{"formula": "RbKCuBr₄", "sg": "#11", "xc": "r2SCAN+rVV10 shifted to the HSE06 gap", "RI at 589 nm (close to the ab-plane normal)": 1.80, "refractive index at 589 nm in a direction 6° from the a axis": 1.81, "refractive index at 589 nm in a direction 6° from the b axis": 3.07}